Simulation summary

KSnO(AsO4) (Pna21)
functional: r2SCAN
density-of-states mass of conduction electrons: 0.40 m_0
CB effective density of states at 300 K: 6.4e+18 cm⁻³
ΔE to next CB: 0.86 eV
effective mass of a hole (m*_h): 3.7 m_0
m*_DOS,h: 5.8 m_0
N_v at 300 K: 3.5e+20 cm⁻³

BaGd2O4 (Pnma)
functional: r2SCAN
density-of-states mass of conduction electrons: 0.80 m_0
CB effective density of states at 300 K: 1.8e+19 cm⁻³
ΔE to next CB (same spin): 0.34 eV
effective mass of a hole (m*_h): 5.7 m_0
m*_DOS,h: 5.8 m_0
N_v at 300 K: 3.5e+20 cm⁻³

Zn2SiO4 (Pbca)
functional: r2SCAN
density-of-states mass of conduction electrons: 0.37 m_0
CB effective density of states at 300 K: 5.6e+18 cm⁻³
ΔE to next CB: 1.49 eV
effective mass of a hole (m*_h): 5.2 m_0
m*_DOS,h: 7.6 m_0
N_v at 300 K: 5.2e+20 cm⁻³

CaZrCl6 (P-31c)
functional: r2SCAN+rVV10
density-of-states mass of conduction electrons: 11 m_0
CB effective density of states at 300 K: 9.7e+20 cm⁻³
ΔE to next CB: 0.00 eV
effective mass of a hole (m*_h): 7.2 m_0
m*_DOS,h: 14 m_0
N_v at 300 K: 1.3e+21 cm⁻³

Rb3Dy2BiTe6 (C2/m)
functional: r2SCAN+rVV10
density-of-states mass of conduction electrons: 1.6 m_0
CB effective density of states at 300 K: 4.9e+19 cm⁻³
ΔE to next CB: 0.13 eV
effective mass of a hole (m*_h): 1.8 m_0
m*_DOS,h: 4.0 m_0
N_v at 300 K: 2e+20 cm⁻³

Sn(SH)I (C2/m)
functional: r2SCAN+rVV10
density-of-states mass of conduction electrons: 0.69 m_0
CB effective density of states at 300 K: 1.4e+19 cm⁻³
ΔE to next CB: 0.76 eV
effective mass of a hole (m*_h): 1.3 m_0
m*_DOS,h: 3.5 m_0
N_v at 300 K: 1.7e+20 cm⁻³

C9H14GdN3O10 (P-1)
functional: r2SCAN+rVV10
density-of-states mass of conduction electrons: 18 m_0
CB effective density of states at 300 K: 1.9e+21 cm⁻³
ΔE to next CB (same spin): 0.00 eV
energy of the opposite-spin conduction band minimum above the CBM: 0.37 eV
effective mass of a hole (m*_h): 15 m_0
m*_DOS,h: 9.4 m_0

C22H14Br2N2 (Pnc2)
functional: r2SCAN+rVV10
density-of-states mass of conduction electrons: 12 m_0
CB effective density of states at 300 K: 9.8e+20 cm⁻³
ΔE to next CB: 0.00 eV
effective mass of a hole (m*_h): 4.5 m_0
m*_DOS,h: 3.5 m_0
N_v at 300 K: 1.6e+20 cm⁻³

Cs3Rb2Cl3F2 (I4/mmm)
functional: r2SCAN+rVV10
density-of-states mass of conduction electrons: 0.47 m_0
CB effective density of states at 300 K: 8.1e+18 cm⁻³
ΔE to next CB: 0.44 eV
effective mass of a hole (m*_h): 3.9 m_0
m*_DOS,h: 17 m_0
N_v at 300 K: 1.8e+21 cm⁻³

Pd(BF4)F (P4/n)
functional: r2SCAN
density-of-states mass of conduction electrons: 39 m_0
CB effective density of states at 300 K: 6e+21 cm⁻³
ΔE to next CB (same spin): 0.00 eV
effective mass of a hole (m*_h): 1.1 m_0
m*_DOS,h: 11 m_0
N_v at 300 K: 8.9e+20 cm⁻³

Li2Cu3SbO8 (R-3)
functional: r2SCAN
density-of-states mass of conduction electrons: 2.6 m_0
CB effective density of states at 300 K: 1.1e+20 cm⁻³
ΔE to next CB: 0.63 eV
effective mass of a hole (m*_h): 3.4 m_0
m*_DOS,h: 6.4 m_0
N_v at 300 K: 4.1e+20 cm⁻³

Fr2NaScI6 (Fm-3m)
functional: r2SCAN+rVV10
density-of-states mass of conduction electrons: 7.5 m_0
CB effective density of states at 300 K: 5.2e+20 cm⁻³
ΔE to next CB: 0.00 eV
effective mass of a hole (m*_h): 1.2 m_0
m*_DOS,h: 5.1 m_0
N_v at 300 K: 2.9e+20 cm⁻³